DFT results

* HgAl$_2$Te$_4$ (#111): GGA-PBEsol (remark: without LO-TO splitting) top zone-centre optical mode 341 cm-1